First-principles data

1. MoTiZr [I4mm]: r2SCAN (remark: the magnetic order is undecided) magnetic moment per atom 0.22 μB/atom
2. nichromite (nickel(II) chromite): r²SCAN+rVV10 (remark: in its own antiferromagnetic order) magnetic moment per atom 0.00 μB/atom; vs measured: saturation moment per atom 0.0471 μB (spinel)
3. ZrFe4Ni [F-43m]: r2SCAN magnetic moment per atom 1.60 μB/atom
4. La₃O₇Sb [Cmcm]: r2SCAN magnetic moment per atom 0.00 μB/atom
5. Co₂Ir [Pnma]: r2SCAN magnetic moment per atom 1.60 μB/atom
6. AuF₅Fe [C2/c]: r²SCAN+rVV10 magnetic moment per atom 0.57 μB/atom
7. CoIr₂, film, in (110) orientation,, about 9 Å thick ({100} on the underlying cubic axes): HSE06 magnetic moment per atom 0.96 μB/atom
8. Cl₅NpRb [C2/c]: r²SCAN+rVV10 magnetic moment per atom 0.00 μB/atom
9. Cu₄F₁₂Li₃ [Im-3]: r2SCAN magnetic moment per atom 0.26 μB/atom
10. Cl₂FSb [P2₁/c]: r2SCAN magnetic moment per atom 0.00 μB/atom
11. NpO₆ScSr₂ [P2₁/c]: r²SCAN+U magnetic moment per atom 0.00 μB/atom
12. NH4FePO4·H2O [Pc]: r²SCAN+U+rVV10 magnetic moment per atom 0.00 μB/atom
13. calcite-type chromium orthoborate: r2SCAN magnetic moment per atom 0.00 μB/atom
14. BiInNb₃ [Pmma]: r²SCAN+rVV10 magnetic moment per atom 0.00 μB/atom
15. HfO₃Zn [R-3]: r2SCAN magnetic moment per atom 0.00 μB/atom
16. K2Co3ScF12 [C2/m]: r²SCAN+U magnetic moment per atom 0.00 μB/atom
17. LiLu2AgMg8S12 [Pm]: r2SCAN magnetic moment per atom 0.00 μB/atom
18. BiCu₃FeO₁₂Sr₃Y₂ [Amm2]: r²SCAN+U magnetic moment per atom 0.18 μB/atom
19. NaLa4InGe2Te3 [P3m1]: r2SCAN magnetic moment per atom 0.00 μB/atom
20. Cl₈H₂RbTc [P-1]: r²SCAN+rVV10 magnetic moment per atom 0.17 μB/atom
21. ordered HfTa₀.₅Nb₀.₅Mn₂ [P4/mmm], 1 + 1 superlattice: PBEsol+SOC magnetic moment per atom 0.11 μB/atom
22. Na₄O₄Ru [I4/m]: r2SCAN (remark: the magnetic order is undecided) magnetic moment per atom 0.00 μB/atom
23. Ba₃CuO₉Sb₂ [Cmc2₁]: r2SCAN magnetic moment per atom 0.00 μB/atom
24. bismuth chromite [R3c]: r²SCAN+U magnetic moment per atom 0.00 μB/atom; vs measured: BiCrO3 (C2/c): saturation moment per atom 0.01 μB (in a saturating field, approximate weak net moment of antiferromagnet, below 120 K)